Computed values

ScNiBi(110) (F-43m) on top of HfPdSn(110) (F-43m) was studied in r2SCAN+rVV10 with HSE06 band edges, where its valence band offset ΔEv (positive if lower in HfPdSn) equals 0.293 eV and its conduction band offset ΔEc (positive if lower in HfPdSn) equals -0.0834 eV. Within DFT (r2SCAN), Ag2 F6 Mg1 Pd1 (space group #12) is found to have a n(Ag 4d) per atom summed over filled states of 9.9, a VBM-referenced center of mass of the occupied Ag 4d partial DOS of -1.16 eV, a n(Pd 4d) per atom summed over filled states of 8.4, a VBM-referenced center of mass of the occupied Pd 4d partial DOS of -2.10 eV, a n(F 2p) per atom summed over filled states of 5.7 and a VBM-referenced center of mass of the occupied F 2p partial DOS of -4.35 eV. Within SCAN0, Hg3 S5 Se3 Zn5 (space group #156) is found to have a calculated electronic band gap of 1.50 eV. A missing F atom (V_F) in sellaite (magnesium difluoride) was studied in hybrid DFT (HSE06), where its donor level (1+/0) above Ev equals 7.05 eV, its donor level (1+/0) below Ec equals 2.42 eV, its acceptor level (0/1-) above Ev equals 8.19 eV and its acceptor level (0/1-) below Ec equals 1.28 eV. Y6Cu2S (space group P21/c) was studied in DFT (r2SCAN), where its magnitude of the S quadrupole coupling constant equals 1.13 MHz and its frequency of the uppermost S NQR line equals 0.632 MHz. Within hybrid DFT (HSE06), Al1 Pd1 Ta1 (space group #107) is found to have a lowest zone-center optical phonon frequency (negative if imaginary) of 120.5 cm-1. Ho1 Pt1 Sn1 (space group #189) was studied in DFT (r2SCAN), where its orientation-averaged linear expansion coefficient α(300 K) equals 10.9 10⁻⁶/K, its average linear CTE (300–1000 K) equals 11.2 10⁻⁶/K, its fully quasi-harmonic thermal expansion coefficient at 300 K equals 11.7 10⁻⁶/K, its electronic contribution to the thermal expansion coefficient equals 0.1 10⁻⁶/K, its thermodynamic Gruneisen parameter (300 K) equals 2.07 and its thermal pressure coefficient γV at 300 K equals 3.9 MPa/K. BaPtV2O8 (space group C2/m) was studied in DFT (r2SCAN), where its n(Ba 5p) per atom summed over filled states equals 5.9, its VBM-referenced center of mass of the occupied Ba 5p partial DOS equals -10.95 eV, its n(Pt 5d) per atom summed over filled states equals 7.4, its VBM-referenced center of mass of the occupied Pt 5d partial DOS equals -3.78 eV, its n(V 3d) per atom summed over filled states equals 3.0 and its VBM-referenced center of mass of the occupied V 3d partial DOS equals -3.66 eV. Within r2SCAN shifted to the HSE06 gap, Cs3 F9 Ga2 (space group #194) is found to have a threshold energy for direct absorption of 1 per micrometer of 8.46 eV, a calculated E_onset − Eg of 0.10 eV, a threshold energy for direct absorption of 10 per micrometer of 9.14 eV, an α_direct at λ = 589 nm of 0.00 per μm and an ideal solar cell efficiency for a 0.5 μm thick absorber with direct absorption only of 0.0 %. Within DFT (LDA), the Ni2 Sb1 Sn1(001) surface (space group #59) (13.5 Å thin film) (remark: doubtful: it includes the strain energy of another functional's geometry) is found to have an E_surf of 1.35 J/m2. Within DFT (r2SCAN), Pa1 Pu1 S3 (space group #62) is found to have a formation energy of -2.06 eV atom⁻¹. the Cd1 Ge2 Ho2(110) surface (space group #127) (Ge-terminated, with Ho2Ge2 beneath) was studied in DFT (r2SCAN), where its vacuum work function equals 4.38 eV. O5 Sb2 Sr2 (space group #62) was studied in DFT (r2SCAN), where its 44 component of the elastic stiffness tensor in Voigt notation equals 32.2 GPa, its 55 component of the elastic stiffness tensor in Voigt notation equals 15.6 GPa and its 66 component of the elastic stiffness tensor in Voigt notation equals 28.7 GPa. Al6 Ni1 Si4 Y2 (space group #166) was studied in DFT (r2SCAN), where its reflectance at 450 nm equals 46 %, its reflectance at 550 nm equals 48 %, its reflectance at 633 nm equals 54 % and its reflectance at 650 nm equals 53 %. Within AM05, La3 O1 Y1 (space group #221) (under 1 GPa pressure) is found to have a lowest zone-center optical phonon frequency (negative if imaginary) of 92.26 cm-1. Fe2 N1 Ru1 Zn1 (space group #123) was studied in r2SCAN with spin–orbit coupling, where its orbital contribution to the N magnetic moment with spins oriented along the c axis equals -0.002 μB and its orbital contribution to the N magnetic moment with spins oriented along the a axis equals 0.000 μB. Au2 Ni1 Zn3 (space group #123) was studied in optB88-vdW, where its formation energy equals -0.20 eV atom⁻¹. lithium tetraselenophosphate (space group #31) (under 1.5 GPa pressure) was studied in M06, where its calculated electronic band gap equals 3.77 eV. Ga2 In2 Sr1 (space group #139) was studied in DFT (r2SCAN), where its reflectance at 450 nm equals 61 %, its reflectance at 550 nm equals 54 %, its reflectance at 633 nm equals 58 % and its reflectance at 650 nm equals 60 %. Fe1 Pd1 Si1 (space group #129) was studied in DFT (r2SCAN), where its minimum Fe–Si interatomic distance equals 2.37 Å and its minimum Pd–Si interatomic distance equals 2.40 Å. Bi1 Ga1 La1 Sb1 (space group #20) was studied in r2SCAN+rVV10, where its G-modulus equals 37 GPa and its Young's modulus equals 92 GPa. Within DFT (r2SCAN), Sr3RhSn2 (space group Pnma) is found to have a Sr 4d projected DOS at the Fermi level (states/eV per Sr atom) of 0.30, a Rh 4d projected DOS at the Fermi level (states/eV per Rh atom) of 0.69, a Sn 5s projected DOS at the Fermi level (states/eV per Sn atom) of 0.012 and a Sn 5p projected DOS at the Fermi level (states/eV per Sn atom) of 0.68. Within r2SCAN+rVV10, As4 Sn2 Sr3 (space group #15) is found to have a 46 component of the elastic stiffness tensor in Voigt notation of -3.4 GPa. C14 LuMg2 (space group #194) was studied in DFT (r2SCAN), where its bulk modulus K equals 48 GPa. NaYSiO4 (space group Pnma) was studied in DFT (r2SCAN), where its electron DOS mass mde equals 0.54 m_0, its Nc at 300 K equals 9.8e+18 per cm³, its energy offset of the second conduction band from the first equals 0.85 eV, its hole eff. mass equals 3.3 m_0, its hole DOS mass mdh equals 6.7 m_0 and its effective DOS Nv (T = 300 K) equals 4.4e+20 per cm³. Within r2SCAN+rVV10, ZrPtGe(001) (Pnma)/KErTe2(0001) (R-3m) is found to have a shortest nearest-neighbor distance across the interface of 3.33 Å and an interface dipole barrier of 2.57 eV. Within r2SCAN+rVV10, CdSnBi2 (space group I-42d) is found to have a Drude plasma frequency of 0.57 eV, an rms Fermi velocity ⟨v_F²⟩^(1/2) of 3.47 ×10⁵ m/s and a resistivity–mean free path product (ρλ) of 575 ×10⁻¹⁶ Ω m². Ba1 Mn2 Sn2 (space group #139) was studied in MACE-MPA-0 (machine-learned potential), where its volume per atom equals 26.3 Å³ per atom. Rh1 Sc2 Sn1 (space group #123) was studied in DFT (r2SCAN), where its calculated electronic band gap equals 0.00 eV. Au2 Pd8 Sn1 (space group #12) was studied in DFT (r2SCAN), where its G-modulus equals 45.3 GPa, its Young's modulus equals 125 GPa, its Poisson coefficient equals 0.38, its volumetric mass density equals 13.1 g/cc, its modulus of hydrostatic compression equals 173 GPa and its universal anisotropy index A^U equals 1.7. Al4 Ca1 (space group #139) was studied in DFT (r2SCAN), where its mean Bader effective charge QB of Ca equals 1.38 e. P-3m1 Pr2O2Se(01-11) on I41/a CaZnF4(101) was studied in r2SCAN+rVV10 with HSE06 band edges (remark: 4f levels left out), where its valence band offset ΔEv (positive if lower in CaZnF4) equals 4.55 eV and its conduction band offset ΔEc (positive if lower in CaZnF4) equals -0.27 eV.